Calculated properties

Formula	Space group	Theory	Result
Ta$_{4}$Mo$_{2}$C$_{3}$	P3m1, trigonal	DFT (PBEsol)	cell volume (Z = 1) 118.3 Å³
La$_{4}$Fe$_{2}$AlGaC$_{2}$	I4/mmm, tetragonal	r2SCAN meta-GGA	cell volume 440.0 Å³; number of atoms in the cell 20